Simulation summary

* ordered Si0.5Ge0.5 (Pmma): DFT-PBEsol lowest optical-branch frequency at the BZ center (negative for an imaginary mode) 94.26 cm-1, isotropically averaged linear thermal expansion coefficient (TEC) at room temperature 4.001 10⁻⁶/K, average Grüneisen parameter at room temperature 0.579, Cp(300 K) 21.61 J/(mol K), entropy at 298.15 K 25.76 J/(mol K)
* Y4ScAs5 (I4/m): DFT-r2SCAN energy above hull (E_hull) 20 meV/atom, E_coh 5.24 eV/atom, DOS(EF) 0.08 per eV per atom, bare electronic specific heat coefficient γ 1.9 mJ/(mol K²), ρ 5.39 g/cm^3
* Zr2MnCoIr2Al2 (P-4m2): DFT-r2SCAN energy above hull (E_hull) 57 meV/atom, E_coh 5.86 eV/atom, DOS(EF) 0.26 per eV per atom, bare electronic specific heat coefficient γ 4.96 mJ/(mol K²), ρ 9.77 g/cm^3, energy of formation including the spin-orbit interaction -0.759 eV/atom
* IrNiSn4 (R-3m): PBEsol+DMFT linear specific heat coefficient γ 6.324 mJ/(mol K²)
* Cu5Au2Zn (I4/mmm): DFT-r2SCAN energy above hull (E_hull) 35 meV/atom, E_coh 3.52 eV/atom, DOS(EF) 0.28 per eV per atom, bare electronic specific heat coefficient γ 5.36 mJ/(mol K²), ρ 12.2 g/cm^3, energy of formation including the spin-orbit interaction -0.055 eV/atom
* Mn4CrSe8 (R-3m): DFT-r2SCAN energy above hull (E_hull) 34 meV/atom, E_coh 3.56 eV/atom, DOS(EF) 0.30 per eV per atom, bare electronic specific heat coefficient γ 9.1 mJ/(mol K²), ρ 5.38 g/cm^3
* Cs2OsP2 (Ibam): r²SCAN+rVV10 energy above hull (E_hull) 64 meV/atom, E_coh 3.89 eV/atom, DOS(EF) 0.57 per eV per atom, bare electronic specific heat coefficient γ 6.70 mJ/(mol K²), ρ 5.38 g/cm^3, energy of formation including the spin-orbit interaction -0.429 eV/atom
* TiTa4Fe5 (P4/mmm), (001) biaxial strain, ε = +1.2%: PBEsol+DMFT linear specific heat coefficient γ 74.81 mJ/(mol K²)
* Cr2F5 (C2/c): r²SCAN+U vibrational entropy S_vib at T = 50 K 11.9 J/(mol K), vibrational entropy S_vib at T = 100 K 43.4 J/(mol K), vibrational entropy S_vib at T = 200 K 107.1 J/(mol K), vibrational entropy S_vib at T = 298 K 159.6 J/(mol K), vibrational entropy S_vib at T = 600 K 268.1 J/(mol K), vibrational entropy S_vib at T = 1000 K 354.2 J/(mol K)
* SrIrIn2 (Cmcm): DFT-r2SCAN equilibrium volume at room temperature 24.58 A^3/atom, theoretical density at a temperature of 300 K 8.61 g/cm^3, bulk modulus without zero-point or thermal effects 57 GPa, bulk modulus K at T = 0 K 56 GPa, bulk modulus K at room temperature 54 GPa, heat capacity at constant pressure (T = 300 K) 100.4 J/(mol K)
* Sr2CoGe (R3m): PBEsol+DMFT linear specific heat coefficient γ 13.988 mJ/(mol K²)
* a-Al0.6Hf0.28Si0.12O0.78N0.613: r²SCAN+rVV10 (remark: a learned potential made the glass) S_vib at room temperature 1.79 k_B per atom, zero point energy EZP 87.0 meV/atom